First-principles data

Q: What does r2SCAN give for Eu2Co2GeC (Immm)?
A: The normalized first moment of the occupied Ge 4s projected density of states about EF is -9.02 eV, the germanium 4p occupation number per atom is 3.1, the normalized first moment of the occupied Ge 4p projected density of states about EF is -2.89 eV, the carbon 2p occupation number per atom is 3.2 and the normalized first moment of the occupied C 2p projected density of states about EF is -3.45 eV.

Q: What does r2SCAN give for Fe3Co (Cmcm)?
A: The intraband plasma frequency is 6.07 eV, the √⟨v_F²⟩ is 7.45 ×10⁵ m/s, the bulk resistivity × electron mean free path is 11.6 ×10⁻¹⁶ Ω m², the lowest Drude plasma frequency is 5.84 eV, the maximum Drude plasma frequency is 6.29 eV and the product of resistivity and electron mean free path along the most favourable axis is 10.5 ×10⁻¹⁶ Ω m².

Task: estimate the HSE06 result for ordered Mg0.75Zn0.25Cl2 (R-3m).
Answer: calculated single-layer band gap 6.31 eV

Q: What does r2SCAN give for ZnIn2SnF6 (R-3)?
A: The dE_g/dP is -69.1 meV/GPa, the calculated band gap volume deformation potential is 3.27 eV, the calculated rate of change of the minimum vertical gap with the natural logarithm of volume is 2.67 eV and the bulk modulus is 47.3 GPa.

Task: estimate the PET-OMat-S (machine-learned potential) result for CaIrB (P-6m2).
Answer: softest optical mode frequency at q = 0 (negative if unstable) 121.6 1/cm

Task: estimate the LDA result for Sn2Sc2Te5 (P-3m1).
Answer: softest optical mode frequency at q = 0 (negative if unstable) 34.84 1/cm

Q: What does rVV10 give for a freestanding sheet of Al3B5N5P3 (Cm) (2 layers) (remark: doubtful)?
A: The valence band maximum below the vacuum level is 5.03 eV.

Task: estimate the r2SCAN result for BaGaB4O8(OH)·H2O (P-1).
Answer: magnitude of CQ(Ga) 9.14 MHz and Ga NQR frequency ν_NQR (highest line) 4.69 MHz